Computed values

At the r2SCAN+rVV10 level, GaK2O4Y (No. 10) shows a calculated smallest direct gap of 3.219 eV.

According to DFT-HSE06, Se3Sn2(0 1 0) surface (No. 62) (t_film = 8.0 Å) (remark: doubtful: the cells may differ in a second way, such as a distortion that only some of them made, so their differences needn't come from the stated change) has a calculated smallest direct gap of 2.449 eV.